Calculations on chlorine on the oxygen site (Cl(O)) in Sr2Al6O11 in No. 58 (Wyckoff position 4g (0.06, 0.3, 0)) with r2SCAN with HSE06 band edges (remark: further charges may be stable) yield a zero-phonon transition energy for hole capture by the q = -1 defect of 4.88 eV, an E_rel (h⁺ capture at q = -1) of 2.93 eV, a photoluminescence peak energy for radiative recombination of a valence-band hole with the defect in charge state -1 of 1.94 eV and an emission linewidth at 300 K for hole capture by the -1 charge state of 1.01 eV.